| formula | symmetry | case | method | result |
|---|---|---|---|---|
| monoclinic Hg1 Mo1 O4 | C2/c, No. 15 | at 600 K | r2SCAN meta-GGA | median group speed of heat-carrying modes in the direction of poorest heat conduction 1.2 km s⁻¹; τ_median of heat carriers along the axis of smallest κ 5.0 ps |
| CsFeF6 | R-3 | (01-12) surface | r2SCAN meta-GGA | specific surface energy 0.15 J/m² |
| monoclinic Mo2 V7 W2 | C2/m, No. 12 | - | r2SCAN meta-GGA | N(E_F) 0.97 per eV per atom |
| Ge2TeSe | R3m | - | r2SCAN+rVV10 | K/μ 1.98; longitudinal wave speed c_L 3.07 km s⁻¹; shear sound velocity 1.69 km s⁻¹; v_m 1.88 km s⁻¹; Debye temperature 187 K; κ_L,min 0.40 W/(m K) |
| orthorhombic Pd1 Pu1 S3 Tl1 | Cmcm, No. 63 | - | r2SCAN meta-GGA | number of 5f electrons per plutonium atom in filled states 5.1; centroid of the occupied Pu 5f PDOS (E_F = 0) -1.37 eV; number of 3p electrons per sulfur atom in filled states 4.4; centroid of the occupied S 3p PDOS (E_F = 0) -2.98 eV |
| monoclinic F6 Mo1 Rb3 | P21/c, No. 14 | - | r2SCAN+U shifted to the HSE06 gap | absorption threshold for vertical transitions at α = 1 μm⁻¹ 7.01 eV; calculated absorption onset relative to the band gap 3.04 eV; absorption threshold for vertical transitions at α = 10 μm⁻¹ 8.31 eV; coefficient of direct absorption for 589 nm light 0.00 per μm; ideal solar cell efficiency for a 0.5 μm thick absorber with direct absorption only 0.0 % |
| MnRh5In4 | P4/mmm | - | r2SCAN meta-GGA | CIELAB lightness 77; CIELAB a* (+ red, − green) 1; b* coordinate in CIELAB colour space 8; metric chroma C*_ab 8 |
| SrSe(100) with a RbCl(100) overlayer | - | - | r2SCAN+rVV10 with HSE06 band edges | barrier height for holes going from RbCl to SrSe -3.31 eV; barrier height for electrons going from SrSe to RbCl 0.0378 eV |
| tetragonal Ga1 In1 Pt6 | P4/mmm, No. 123 | - | r2SCAN meta-GGA | CIELAB lightness 84; CIELAB a* (+ red, − green) -4; b* coordinate in CIELAB colour space 1; metric chroma C*_ab 4 |
| monoclinic C14H8S2 | P21/c, No. 14 | - | rVV10 | volume per atom 10.8 Å3/atom |
| monoclinic Sn5 Te6 | C2/m, No. 12 | (131) facet | r2SCAN meta-GGA | specific surface energy 0.18 J/m² |
| orthorhombic Hf1 P1 Ti2 | Cmcm, No. 63 | - | r2SCAN meta-GGA | real part of the dielectric function at 633 nm 2.0; absorptive part ε_2 of the complex permittivity for 633 nm light 19 |